{"formula": "MgSb2F12", "sg": "P-1", "xc": "r2SCAN+rVV10", "CV at 50 K [J/(mol K)]": 61, "CV at 100 K [J/(mol K)]": 144, "CV at 200 K [J/(mol K)]": 246, "CV at 298 K [J/(mol K)]": 297, "CV at 600 K [J/(mol K)]": 351, "CV at 1000 K [J/(mol K)]": 364}
{"formula": "BaCaTe2", "sg": "R-3m", "xc": "r2SCAN+rVV10", "CV at 50 K [J/(mol K)]": 52.8, "CV at 100 K [J/(mol K)]": 82.4, "CV at 200 K [J/(mol K)]": 94.8, "CV at 298 K [J/(mol K)]": 97.6, "CV at 600 K [J/(mol K)]": 99.2, "CV at 1000 K [J/(mol K)]": 99.6}
{"formula": "C4H7ClN2Na2O4S", "sg": "Imma, orthorhombic", "xc": "r2SCAN+rVV10", "CV at 50 K [J/(mol K)]": 59, "CV at 100 K [J/(mol K)]": 132, "CV at 200 K [J/(mol K)]": 214, "CV at 298 K [J/(mol K)]": 271, "CV at 600 K [J/(mol K)]": 374, "CV at 1000 K [J/(mol K)]": 433}
{"formula": "MAX-phase V2GeC", "xc": "r²SCAN", "CV at 50 K [J/(mol K)]": 9.2, "CV at 100 K [J/(mol K)]": 34.0, "CV at 200 K [J/(mol K)]": 64.8, "CV at 298 K [J/(mol K)]": 79.2, "CV at 600 K [J/(mol K)]": 93.6, "CV at 1000 K [J/(mol K)]": 97.2}
{"formula": "YAgHfS4", "sg": "Imma, orthorhombic", "xc": "r²SCAN", "CV at 50 K [J/(mol K)]": 49.7, "CV at 100 K [J/(mol K)]": 99.4, "CV at 200 K [J/(mol K)]": 146.3, "CV at 298 K [J/(mol K)]": 161.0, "CV at 600 K [J/(mol K)]": 170.8, "CV at 1000 K [J/(mol K)]": 173.6}
{"formula": "TeS", "sg": "P212121, orthorhombic", "xc": "r2SCAN+rVV10", "CV at 50 K [J/(mol K)]": 21.8, "CV at 100 K [J/(mol K)]": 33.6, "CV at 200 K [J/(mol K)]": 43.6, "CV at 298 K [J/(mol K)]": 46.8, "CV at 600 K [J/(mol K)]": 49.0, "CV at 1000 K [J/(mol K)]": 49.6}
{"formula": "Ag2CdSnTe2Se2", "sg": "Fmm2, orthorhombic", "xc": "r2SCAN+rVV10", "CV at 50 K [J/(mol K)]": 101.6, "CV at 100 K [J/(mol K)]": 157.6, "CV at 200 K [J/(mol K)]": 187.2, "CV at 298 K [J/(mol K)]": 193.6, "CV at 600 K [J/(mol K)]": 198.4, "CV at 1000 K [J/(mol K)]": 199.2}
{"formula": "La3Pt4", "sg": "R-3, rhombohedral", "xc": "r²SCAN", "CV at 50 K [J/(mol K)]": 113.4, "CV at 100 K [J/(mol K)]": 154.7, "CV at 200 K [J/(mol K)]": 169.4, "CV at 298 K [J/(mol K)]": 172.2, "CV at 600 K [J/(mol K)]": 174.3, "CV at 1000 K [J/(mol K)]": 174.3}
{"formula": "InHfTaO6", "sg": "P-31c", "xc": "r²SCAN", "CV at 50 K [J/(mol K)]": 28.8, "CV at 100 K [J/(mol K)]": 70.2, "CV at 200 K [J/(mol K)]": 134.1, "CV at 298 K [J/(mol K)]": 171.0, "CV at 600 K [J/(mol K)]": 207.9, "CV at 1000 K [J/(mol K)]": 217.8}
{"formula": "Ga4CO4", "sg": "Cmc21", "xc": "r²SCAN", "CV at 50 K [J/(mol K)]": 24.3, "CV at 100 K [J/(mol K)]": 68.4, "CV at 200 K [J/(mol K)]": 127.8, "CV at 298 K [J/(mol K)]": 163.8, "CV at 600 K [J/(mol K)]": 204.3, "CV at 1000 K [J/(mol K)]": 216.9}
{"formula": "AgCdGaTe3", "sg": "Cm, monoclinic", "xc": "r2SCAN+rVV10", "CV at 50 K [J/(mol K)]": 75.0, "CV at 100 K [J/(mol K)]": 118.2, "CV at 200 K [J/(mol K)]": 140.4, "CV at 298 K [J/(mol K)]": 145.2, "CV at 600 K [J/(mol K)]": 148.8, "CV at 1000 K [J/(mol K)]": 149.4}
{"formula": "Rb2PbPuSe4", "sg": "P2/m", "xc": "r2SCAN+rVV10", "CV at 50 K [J/(mol K)]": 110.4, "CV at 100 K [J/(mol K)]": 167.2, "CV at 200 K [J/(mol K)]": 190.4, "CV at 298 K [J/(mol K)]": 195.2, "CV at 600 K [J/(mol K)]": 198.4, "CV at 1000 K [J/(mol K)]": 199.2}
{"formula": "LaCoTeO6", "sg": "P312, trigonal", "xc": "r2SCAN+U", "CV at 50 K [J/(mol K)]": 24.3, "CV at 100 K [J/(mol K)]": 61.2, "CV at 200 K [J/(mol K)]": 124.2, "CV at 298 K [J/(mol K)]": 162.9, "CV at 600 K [J/(mol K)]": 205.2, "CV at 1000 K [J/(mol K)]": 216.9}
{"formula": "Ag6SiO4(SO4)", "sg": "I41/amd, tetragonal", "xc": "r²SCAN", "CV at 50 K [J/(mol K)]": 109, "CV at 100 K [J/(mol K)]": 186, "CV at 200 K [J/(mol K)]": 261, "CV at 298 K [J/(mol K)]": 306, "CV at 600 K [J/(mol K)]": 365, "CV at 1000 K [J/(mol K)]": 386}
{"formula": "ScWN3", "sg": "P21/m, monoclinic", "xc": "r²SCAN", "CV at 50 K [J/(mol K)]": 12.5, "CV at 100 K [J/(mol K)]": 33.5, "CV at 200 K [J/(mol K)]": 68.0, "CV at 298 K [J/(mol K)]": 88.5, "CV at 600 K [J/(mol K)]": 112.5, "CV at 1000 K [J/(mol K)]": 120.0}
{"formula": "Cu2CdSnTe2S2", "sg": "Fmm2, orthorhombic", "xc": "r2SCAN+rVV10", "CV at 50 K [J/(mol K)]": 79.2, "CV at 100 K [J/(mol K)]": 137.6, "CV at 200 K [J/(mol K)]": 178.4, "CV at 298 K [J/(mol K)]": 189.6, "CV at 600 K [J/(mol K)]": 196.8, "CV at 1000 K [J/(mol K)]": 198.4}
{"formula": "NiSnO3", "sg": "R3c, rhombohedral", "xc": "r2SCAN+U", "CV at 50 K [J/(mol K)]": 9.5, "CV at 100 K [J/(mol K)]": 34.0, "CV at 200 K [J/(mol K)]": 74.0, "CV at 298 K [J/(mol K)]": 95.0, "CV at 600 K [J/(mol K)]": 115.5, "CV at 1000 K [J/(mol K)]": 121.5}
{"formula": "CoPtF6", "sg": "R-3, rhombohedral", "xc": "r2SCAN+U", "CV at 50 K [J/(mol K)]": 30.4, "CV at 100 K [J/(mol K)]": 76.8, "CV at 200 K [J/(mol K)]": 135.2, "CV at 298 K [J/(mol K)]": 162.4, "CV at 600 K [J/(mol K)]": 188.8, "CV at 1000 K [J/(mol K)]": 195.2}
{"formula": "MgS", "sg": "R3m, rhombohedral", "lab value": "MgS (Fm-3m): heat capacity 46 J/(mol K) (298 K)", "xc": "r²SCAN", "CV at 50 K [J/(mol K)]": 8.2, "CV at 100 K [J/(mol K)]": 21.2, "CV at 200 K [J/(mol K)]": 37.6, "CV at 298 K [J/(mol K)]": 43.6, "CV at 600 K [J/(mol K)]": 48.2, "CV at 1000 K [J/(mol K)]": 49.2}
{"formula": "SrAg2RuF8", "sg": "P2/m, monoclinic", "xc": "r²SCAN", "CV at 50 K [J/(mol K)]": 78, "CV at 100 K [J/(mol K)]": 154, "CV at 200 K [J/(mol K)]": 230, "CV at 298 K [J/(mol K)]": 262, "CV at 600 K [J/(mol K)]": 288, "CV at 1000 K [J/(mol K)]": 295}
{"formula": "CuAlTe2", "sg": "I-42d, tetragonal", "xc": "r2SCAN+rVV10", "CV at 50 K [J/(mol K)]": 37.2, "CV at 100 K [J/(mol K)]": 65.6, "CV at 200 K [J/(mol K)]": 87.2, "CV at 298 K [J/(mol K)]": 93.6, "CV at 600 K [J/(mol K)]": 98.0, "CV at 1000 K [J/(mol K)]": 99.2}
{"formula": "Sc4InN3", "sg": "P63/mmc, hexagonal", "xc": "r²SCAN", "CV at 50 K [J/(mol K)]": 20.0, "CV at 100 K [J/(mol K)]": 61.6, "CV at 200 K [J/(mol K)]": 128.0, "CV at 298 K [J/(mol K)]": 160.0, "CV at 600 K [J/(mol K)]": 188.0, "CV at 1000 K [J/(mol K)]": 195.2}
{"formula": "PtS2", "sg": "R-3m, rhombohedral", "lab value": "PtS2 (P-3m1): heat capacity 66.9 J/(mol K) (298 K)", "xc": "r2SCAN+rVV10", "CV at 50 K [J/(mol K)]": 12.0, "CV at 100 K [J/(mol K)]": 30.6, "CV at 200 K [J/(mol K)]": 56.1, "CV at 298 K [J/(mol K)]": 65.4, "CV at 600 K [J/(mol K)]": 72.3, "CV at 1000 K [J/(mol K)]": 73.8}
{"formula": "ZnMnCr4Se8", "sg": "F-43m", "xc": "r²SCAN", "CV at 50 K [J/(mol K)]": 87, "CV at 100 K [J/(mol K)]": 210, "CV at 200 K [J/(mol K)]": 301, "CV at 298 K [J/(mol K)]": 326, "CV at 600 K [J/(mol K)]": 343, "CV at 1000 K [J/(mol K)]": 347}
{"formula": "NaHgPO4", "sg": "Cmcm, orthorhombic", "xc": "r²SCAN", "CV at 50 K [J/(mol K)]": 32.9, "CV at 100 K [J/(mol K)]": 67.2, "CV at 200 K [J/(mol K)]": 104.3, "CV at 298 K [J/(mol K)]": 126.0, "CV at 600 K [J/(mol K)]": 156.1, "CV at 1000 K [J/(mol K)]": 167.3}
{"formula": "MgFeF6", "sg": "P-1", "xc": "r2SCAN+U", "CV at 50 K [J/(mol K)]": 26.4, "CV at 100 K [J/(mol K)]": 74.4, "CV at 200 K [J/(mol K)]": 135.2, "CV at 298 K [J/(mol K)]": 163.2, "CV at 600 K [J/(mol K)]": 188.8, "CV at 1000 K [J/(mol K)]": 195.2}
{"formula": "erniggliite (Tl2SnAs2S6)", "xc": "r2SCAN+rVV10", "CV at 50 K [J/(mol K)]": 107, "CV at 100 K [J/(mol K)]": 173, "CV at 200 K [J/(mol K)]": 233, "CV at 298 K [J/(mol K)]": 253, "CV at 600 K [J/(mol K)]": 268, "CV at 1000 K [J/(mol K)]": 273}
{"formula": "TmBi2O4Br", "sg": "P4/mmm, tetragonal", "xc": "r²SCAN", "CV at 50 K [J/(mol K)]": 52.8, "CV at 100 K [J/(mol K)]": 96.8, "CV at 200 K [J/(mol K)]": 147.2, "CV at 298 K [J/(mol K)]": 170.4, "CV at 600 K [J/(mol K)]": 191.2, "CV at 1000 K [J/(mol K)]": 196.0}
{"formula": "BaGeSe2", "sg": "Pmc21, orthorhombic", "xc": "r2SCAN+rVV10", "CV at 50 K [J/(mol K)]": 46.4, "CV at 100 K [J/(mol K)]": 77.6, "CV at 200 K [J/(mol K)]": 92.8, "CV at 298 K [J/(mol K)]": 96.4, "CV at 600 K [J/(mol K)]": 98.8, "CV at 1000 K [J/(mol K)]": 99.6}
{"formula": "RbCaAs", "sg": "P4/nmm, tetragonal", "xc": "r2SCAN+rVV10", "CV at 50 K [J/(mol K)]": 35.4, "CV at 100 K [J/(mol K)]": 57.0, "CV at 200 K [J/(mol K)]": 69.3, "CV at 298 K [J/(mol K)]": 72.3, "CV at 600 K [J/(mol K)]": 74.1, "CV at 1000 K [J/(mol K)]": 74.7}
{"formula": "kuksite (Pb3Zn3(TeO6)(PO4)2)", "xc": "r²SCAN", "CV at 50 K [J/(mol K)]": 120, "CV at 100 K [J/(mol K)]": 223, "CV at 200 K [J/(mol K)]": 347, "CV at 298 K [J/(mol K)]": 423, "CV at 600 K [J/(mol K)]": 520, "CV at 1000 K [J/(mol K)]": 552}
{"formula": "Sr4CaF10", "sg": "I4/m, tetragonal", "xc": "r²SCAN", "CV at 50 K [J/(mol K)]": 56, "CV at 100 K [J/(mol K)]": 177, "CV at 200 K [J/(mol K)]": 298, "CV at 298 K [J/(mol K)]": 336, "CV at 600 K [J/(mol K)]": 364, "CV at 1000 K [J/(mol K)]": 370}